Calculated properties

Crystal & Symmetry & Case & Functional & Remark & Result \\
\hline
SnGe$_{6}$STe$_{6}$ & Cm, no. 8 & neutral tellurium-on-germanium antisite defect (site 5 of 6), 42-atom cell, chemical potentials of the pure elements & DFT-HSE06 & doubtful: it includes the strain energy of another functional's geometry & E$_{f}$ 1.3 eV \\
calcium cadmium oxide (Ca$_{4}$CdO$_{5}$) & I4/m, no. 87 & - & r²SCAN, without spin-orbit coupling, over all directions & - & CBM effective mass 0.43 m₀ \\
Al$_{2}$Ga$_{3}$P$_{2}$Sb$_{3}$ & I$\bar{4}$m2, no. 119 & [110]–[001] shear strain: +1.5% & B1WC & - & calculated min. direct gap 0.988 eV \\
cesium rubidium yttrium bromide (Cs$_{2}$RbYBr$_{6}$) & Fm$\bar{3}$m, no. 225 & - & DFT-r2SCAN & - & theoretical density 3.53 g/cm3; E$_{hull}$ (compound itself excluded from the hull) 37 meV/atom; cohesive energy 3.53 eV per atom \\
intermetallic Nb$_{4}$MoRh$_{5}$ & Pmmm, no. 47 & - & DFT-r2SCAN & - & average interband dielectric loss factor ε″ over the 800–2500 nm band 31 \\
HfAu2 & P6/mmm & - & HISS & without LO-TO splitting & ω$_{max}$(Γ) 169 cm-1 \\
yttrium copper magnesium sulfide (YCuMg$_{3}$S$_{5}$) & Pnnm, no. 58 & ion: Mn2+ & r²SCAN+U, scaled to measurement & - & Mn²⁺ emission energy (r2SCAN+U) 1.74 eV \\
strontium rhodium arsenide (Sr$_{2}$Rh$_{6}$As$_{5}$) & I4/mmm, no. 139 & - & DFT-r2SCAN & - & unscreened free-carrier plasma energy ħω_p 3.39 eV; minimum Drude plasma frequency over polarization directions 2.66 eV; energy of the lowest plasmon mode 16.23 eV; absorptance averaged over the solar spectrum in the opaque limit 47 %; luminous transmittance T$_{lum}$ for a 10 nm thin film 29 %; width of the hyperbolic region 0.00 eV \\
lithium mercury tin selenide (Li$_{2}$HgSnSe$_{4}$) & I$\bar{4}$2m, no. 121 & - & r²SCAN+rVV10 & - & shortest Li–Se distance 2.51 angstrom; shortest Sn–Se distance 2.54 angstrom; shortest Hg–Se distance 2.68 angstrom \\
titanium nickel carbide (Ti$_{3}$NiC) & Cmcm, no. 63 & - & PBEsol+DMFT at 600 K with a fixed double counting, paramagnetic & - & paramagnetic DMFT band gap 0.0 eV; DMFT mass enhancement 1.17; DMFT Sommerfeld coefficient per mole of formula units 10.8 mJ/(mol K²); largest DMFT instantaneous on-site magnetic moment (z component) 1.59 μB; largest long-lived local moment along one axis in paramagnetic DMFT 0.11 μB \\
intermetallic TiNbMo$_{5}$ & Fmm2, no. 42 & (100) facet, thickness t = 7.9 Å & r²SCAN+SOC & doubtful: it includes the strain energy of another functional's geometry & surface energy 3.1 J/m^2 \\
Ga2GeBi & I-42d & - & r²SCAN+rVV10 & - & number of electrons in occupied 4s states per Ga atom 1.1; occupied Ga 4s band center relative to the Fermi level -6.08 eV; number of electrons in occupied 4p states per Ga atom 1.9; number of electrons in occupied 4s states per Ge atom 1.3; occupied Ge 4s band center relative to the Fermi level -8.34 eV; number of electrons in occupied 4p states per Ge atom 2.8 \\
BeSb$_{2}$F$_{12}$ & P1, no. 1 & - & r²SCAN+rVV10 & - & average Bader volume of Be 1.3 Å3; average Bader volume of Sb 8.4 Å3; average Bader volume of F 14.1 Å3 \\
intermetallic Y$_{4}$FeGa$_{12}$ & Im$\bar{3}$m, no. 229 & - & DFT-r2SCAN & - & number of electrons in occupied 4d states per Y atom 2.4; occupied Y 4d band center relative to the Fermi level -2.74 eV; number of electrons in occupied 3d states per Fe atom 6.8; occupied Fe 3d band center relative to the Fermi level -2.70 eV; number of electrons in occupied 4s states per Ga atom 1.1; occupied Ga 4s band center relative to the Fermi level -6.37 eV \\
calcium yttrium telluride (CaY$_{2}$Te$_{4}$) & Imma, no. 74 & temperature: 600 K & r²SCAN+rVV10 & - & third-order force as a percentage of the second-order force for classical thermal displacements 28; four-phonon share of heat-carrying phonon scattering in per cent 12; percentage of lattice thermal conductivity from wave-like tunnelling 10 \\
niobium telluride (NbTe$_{3}$) & Cmcm, no. 63 & - & PBEsol + SOC & - & superconducting energy gap 0.063 meV; λ$_{L}$ 82 nm; ξ 970 nm; phonon-enhanced Sommerfeld coefficient 6.3 mJ/(K² mol of formula units); sum of the spin-up and spin-down DOS at the Fermi energy 0.47 per eV per atom; Drude plasma energy 2.9 eV \\
intermetallic Y$_{2}$PdCu$_{3}$ & Fmmm, no. 69 & - & DFT-r2SCAN & - & interband imaginary permittivity ε″ at 0.5 eV 52; interband imaginary permittivity ε″ at 0.75 eV 49; interband imaginary permittivity ε″ at 1 eV 45; interband imaginary permittivity ε″ at 1.25 eV 27; interband imaginary permittivity ε″ at 1.5 eV 19; interband imaginary permittivity ε″ at 2 eV 8.1 \\
Ag(C$_{4}$H$_{4}$N$_{2}$)(NO$_{2}$) & C2/c, no. 15 & electrons as charge carriers & HSE06 + SOC & - & maximum power factor per unit relaxation time (PF/τ) for Seebeck magnitudes ≥ 100 μV/K at 300 K 4.8 ×10¹⁰ W/(m K² s) \\
copper niobium oxide (CuNbO$_{3}$) & C2/m, no. 12 & - & r²SCAN+U & - & formation energy -2.2 eV per atom \\
a-HfO$_{2}$ with a largely disordered CuNb metal gate, interfacial oxygen 2 nm⁻² & - & - & r²SCAN with HSE06 band edges & a learned potential made the glass; doubtful & E$_{F}$ − E$_{v}$ at the interface 3.995 eV \\
FeTiP$_{2}$O$_{8}$ & P2$_{1}$/m, no. 11 & - & r²SCAN+U shifted to the HSE06 gap & - & c-axis refractive index at 589 nm 1.97; refractive index for 589 nm light polarised parallel to the b-axis 2.09; refractive index at 589 nm for light polarized along a 2.31 \\
layered double perovskite CdCs$_{4}$Sb$_{2}$Cl$_{12}$ & - & - & r²SCAN+rVV10 shifted to the HSE06 gap & - & n(E ⊥ c) at 589 nm 1.98; c-axis refractive index at 589 nm 1.97 \\
barium copper chromium telluride (BaCuCrTe$_{3}$) & P2$_{1}$/m, no. 11 & - & r²SCAN+rVV10 & - & vibrational Helmholtz free energy at 50 K 21 meV/atom; vibrational Helmholtz free energy at 100 K 14 meV/atom; vibrational Helmholtz free energy at 200 K -13 meV/atom; vibrational Helmholtz free energy at 298 K -51 meV/atom; vibrational Helmholtz free energy at 600 K -213 meV/atom; vibrational Helmholtz free energy at 1000 K -488 meV/atom \\
scandium aluminum tungsten oxide (ScAlWO$_{6}$) & P$\bar{3}$1c, no. 163 & - & DFT-r2SCAN & - & principal component of the electric field gradient at the scandium site -0.36 ×10²¹ V/m²; η of the EFG at Sc 0.00; Sc quadrupolar coupling magnitude 1.92 MHz; highest zero-field quadrupole resonance frequency of the Sc nuclei 0.412 MHz; principal component of the electric field gradient at the aluminum site -0.005 ×10²¹ V/m²; η of the EFG at Al 0.00 \\